DFT results

Crystal & Symmetry & Theory & Result & experimental value \\
\hline
PdSi$_3$P$_4$ & I-42m & r²SCAN shifted to the HSE06 gap & ordinary index n$_o$ at 589 nm (E ⊥ c) 4.61; n (E ∥ c, λ = 589 nm) 5.18 & - \\
Tl2GaCrCl6 & P-1 & r²SCAN+U+rVV10 shifted to the HSE06 gap & n (λ = 589 nm, E at 23° to c) 3.04; n (λ = 589 nm, E at 36° to a) 3.48; refractive index at 589 nm in a direction 10° from the b axis 3.53 & - \\
Rb4V6O12(TeO6)(TeO3)2 & R-3c & r²SCAN shifted to the HSE06 gap & ordinary index n$_o$ at 589 nm (E ⊥ c) 1.96; n (E ∥ c, λ = 589 nm) 1.98 & - \\
ordered Mg$_{0.5}$Zn$_{0.5}$Te & R3m & r²SCAN+rVV10 shifted to the HSE06 gap & ordinary index n$_o$ at 589 nm (E ⊥ c) 2.73; n (E ∥ c, λ = 589 nm) 2.67 & - \\
α-Mg$_2$P$_2$O$_7$ & - & r²SCAN shifted to the HSE06 gap & index of refraction at 589 nm almost perpendicular to the ab-plane 1.60; n (λ = 589 nm, E at 6° to a) 1.61; n (E ∥ b, λ = 589 nm) 1.61 & refractive index = 1.604 (monoclinic, at 589 nm, anisotropic crystal) \\
MnMoTeO$_6$ & P2$_1$2$_1$2 & r²SCAN+U+rVV10 shifted to the HSE06 gap & refractive index n$_a$ at 589 nm 2.30; n (E ∥ b, λ = 589 nm) 2.34; n (E ∥ c, λ = 589 nm) 2.14 & - \\
strontium silver tungsten oxide (Sr$_2$AgWO$_6$) & C2/m & r²SCAN shifted to the HSE06 gap & n (E ∥ c, λ = 589 nm) 3.31; n (E ∥ b, λ = 589 nm) 4.01; index of refraction for 589 nm light polarized perpendicular to the bc-plane 2.17 & - \\
rubidium gadolinium telluride (RbGdTe$_4$) & P4/nbm & r²SCAN+rVV10 shifted to the HSE06 gap & ordinary index n$_o$ at 589 nm (E ⊥ c) 4.46; n (E ∥ c, λ = 589 nm) 2.53 & - \\
ordered GaTeI$_{0.5}$Br$_{0.5}$ & Cm & r²SCAN shifted to the HSE06 gap with spin–orbit coupling & n (E ∥ c, λ = 589 nm) 2.48; index of refraction for 589 nm light polarized perpendicular to the bc-plane 2.59; n (E ∥ b, λ = 589 nm) 2.76 & - \\
LiGa(SeO$_4$)$_2$ & C2/m & r²SCAN shifted to the HSE06 gap & n (λ = 589 nm, E at 19° to a) 1.78; n (E ∥ b, λ = 589 nm) 1.79; n (λ = 589 nm, E at 21° to c) 1.82 & - \\
lithium barium bismuth selenide (LiBaBiSe$_3$) & P2$_1$/m & r²SCAN+rVV10 shifted to the HSE06 gap & n (λ = 589 nm, E at 26° to c) 3.20; n (λ = 589 nm, E at 41° to a) 3.26; n (E ∥ b, λ = 589 nm) 3.39 & - \\
C$_{18}$H$_{16}$N$_2$S$_4$ & P2$_1$/c & r²SCAN+rVV10 shifted to the HSE06 gap & n (E ∥ b, λ = 589 nm) 1.96; n (λ = 589 nm, E at 36° to c) 1.98; n (λ = 589 nm, E at 51° to a) 2.12 & - \\
EuAsO$_2$Br & P2$_1$/m & r²SCAN shifted to the HSE06 gap & n (λ = 589 nm, E nearly ⊥ bc) 2.04; n (λ = 589 nm, E at 6° to c) 2.18; n (E ∥ b, λ = 589 nm) 2.26 & - \\
InCmBr$_6$ & C2 & r²SCAN+rVV10 shifted to the HSE06 gap & index of refraction at 589 nm almost perpendicular to the ab-plane 1.99; n (λ = 589 nm, E at 4° to a) 2.03; n (E ∥ b, λ = 589 nm) 2.03 & - \\
cesium strontium copper bromide (CsSrCuBr$_4$) & P2$_1$/m & r²SCAN+rVV10 shifted to the HSE06 gap & n (E ∥ b, λ = 589 nm) 1.82; n (λ = 589 nm, E at 39° to a) 1.84; n (λ = 589 nm, E at 17° to c) 1.86 & - \\
barium lanthanum indium selenide (Ba$_2$LaInSe$_5$) & Cmc2$_1$ & r²SCAN+rVV10 shifted to the HSE06 gap & refractive index n$_a$ at 589 nm 2.81; n (E ∥ b, λ = 589 nm) 2.65; n (E ∥ c, λ = 589 nm) 2.80 & - \\
TaTeBr$_9$ & P2$_1$/m & r²SCAN+rVV10 shifted to the HSE06 gap & n (λ = 589 nm, E at 5° to a) 2.46; n (E ∥ b, λ = 589 nm) 2.48; index of refraction at 589 nm almost perpendicular to the ab-plane 2.55 & - \\
sodium calcium uranium chloride (NaCaUCl$_6$) & P-31c & r²SCAN+U shifted to the HSE06 gap & ordinary index n$_o$ at 589 nm (E ⊥ c) 1.76; n (E ∥ c, λ = 589 nm) 1.72 & - \\
cesium indium vanadium chloride (CsInVCl$_6$) & P312 & r²SCAN+U+rVV10 shifted to the HSE06 gap & ordinary index n$_o$ at 589 nm (E ⊥ c) 1.76; n (E ∥ c, λ = 589 nm) 1.71 & - \\
LaAuO3 & Pbcm & r²SCAN shifted to the HSE06 gap & refractive index n$_a$ at 589 nm 2.14; n (E ∥ b, λ = 589 nm) 2.28; n (E ∥ c, λ = 589 nm) 2.50 & - \\
silver bismuth oxide (AgBi$_3$O$_6$) & P2$_1$/c & r²SCAN shifted to the HSE06 gap & index of refraction for 589 nm light polarized perpendicular to the bc-plane 2.74; n (E ∥ c, λ = 589 nm) 2.80; n (E ∥ b, λ = 589 nm) 2.93 & - \\
K4Mg2PbSn & Amm2 & r²SCAN shifted to the HSE06 gap & refractive index n$_a$ at 589 nm 3.18; n (E ∥ b, λ = 589 nm) 1.97; n (E ∥ c, λ = 589 nm) 2.87 & - \\
parafransoletite (Ca$_3$Be$_2$(HPO$_4$)$_2$(PO$_4$)$_2$·4H$_2$O) & - & r²SCAN shifted to the HSE06 gap & n (E ∥ b, λ = 589 nm) 1.58; n (λ = 589 nm, E at 21° to c) 1.58; n (λ = 589 nm, E at 14° to a) 1.61 & refractive index = 1.588 (parafransoletite, at 589 nm, greatest principal value) \\
CaBi$_2$S$_2$F$_4$ & I4/mmm & r²SCAN shifted to the HSE06 gap & ordinary index n$_o$ at 589 nm (E ⊥ c) 3.34; n (E ∥ c, λ = 589 nm) 2.53 & - \\
Sc-V-Pt-Sn compound ScVPt$_2$Sn$_2$ & Pmn2$_1$ & r²SCAN shifted to the HSE06 gap & refractive index n$_a$ at 589 nm 3.67; n (E ∥ b, λ = 589 nm) 4.23; n (E ∥ c, λ = 589 nm) 3.53 & - \\
strontium indium aluminum fluoride (SrInAlF$_6$) & P312 & r²SCAN shifted to the HSE06 gap & ordinary index n$_o$ at 589 nm (E ⊥ c) 1.58; n (E ∥ c, λ = 589 nm) 1.55 & - \\
CuAuF5 & P-1 & r²SCAN shifted to the HSE06 gap & n (λ = 589 nm, E at 40° to a) 1.63; refractive index at 589 nm in a direction 38° from the b axis 1.96; n (λ = 589 nm, E at 32° to c) 2.02 & - \\
ReNCl4 & I4 & r²SCAN+rVV10 shifted to the HSE06 gap & ordinary index n$_o$ at 589 nm (E ⊥ c) 4.54; n (E ∥ c, λ = 589 nm) 2.47 & - \\
rubidium strontium calcium chloride (Rb$_3$SrCa$_2$Cl$_9$) & P-3m1 & r²SCAN+rVV10 shifted to the HSE06 gap & ordinary index n$_o$ at 589 nm (E ⊥ c) 1.62; n (E ∥ c, λ = 589 nm) 1.63 & - \\
BaCa2WN4 & Pmn21 & r²SCAN shifted to the HSE06 gap & refractive index n$_a$ at 589 nm 2.35; n (E ∥ b, λ = 589 nm) 2.36; n (E ∥ c, λ = 589 nm) 2.33 & - \\
potassium barium actinium sulfide (KBa$_2$AcS$_4$) & P2/m & r²SCAN+rVV10 shifted to the HSE06 gap & n (λ = 589 nm, E at 42° to c) 2.19; n (E ∥ b, λ = 589 nm) 2.21; n (λ = 589 nm, E at 23° to a) 2.26 & - \\
potassium silver neptunium oxide (K$_2$AgNpO$_6$) & I4/mmm & r²SCAN shifted to the HSE06 gap & ordinary index n$_o$ at 589 nm (E ⊥ c) 3.88; n (E ∥ c, λ = 589 nm) 2.14 & - \\